AlLaN₂ in No. 122 by HSE06+D3 → volume of the conventional unit cell 215.2 Å³, number of formula units Z 4, volume per atom 13.45 Å³